| crystal | symmetry | method | result |
|---|---|---|---|
| V4Mo3 | R-3m | SG4 | unit cell volume (hexagonal axes, 21 atoms) 292.6 Å³ |
| triclinic YBiIrSe5 | P-1 | r²SCAN+rVV10 | unit cell volume 1701 Å³; number of atoms in the cell 64; volume per atom 26.58 Å³ |
| rocksalt hafnium carbide | - | MACE-MPA-0 (machine-learned potential) | conventional cell volume (Z = 4) 100.6 Å³; volume per atom 12.57 Å³ |
| orthorhombic TiIrO4 | Cmmm | DFT (PBEsol) | volume of the unit cell 126.9 Å³; number of atoms in the cell 12 |
| triclinic Zn9Mn3(PO4)8 | P-1 | r²SCAN+U | unit cell volume 652.6 Å³; number of formula units Z 1; volume per atom 12.55 Å³ |
| Cu4Zr2Se3S3 | Cm | hybrid DFT (HSE06) | unit cell volume (24 atoms) 491.8 Å³; volume per atom 20.49 Å³ |
| tetragonal BaPdSi3 | I4mm | DFT (r2SCAN) | conventional cell volume 199.5 Å³; number of formula units Z 2 |
| tetragonal Cs2IrClBr5 | I4mm | hybrid DFT (HSE06) | volume of the unit cell (18 atoms) 645.5 Å³ |
| SnZn3Se4 | R3m | DFT (r2SCAN) | cell volume (hexagonal axes) 618.0 Å³; number of atoms in the cell 24 |
| LiLa2SbO6 | P21/c | DFT (r2SCAN) | cell volume V 257.4 Å³; number of atoms in the cell 20 |
| empressite (AgTe) | - | MACE-MPA-0 (machine-learned potential) | volume of the unit cell (32 atoms) 882.9 Å³ |
| BiPd2Te3 | P-3m1 | DFT (r2SCAN) | unit cell volume 308.2 Å³; number of formula units Z 2 |